Calculations on BeSnPAs (I212121) with PET-OMat-S (machine-learned potential) yield a cell volume (Z = 4) of 342.5 Å³.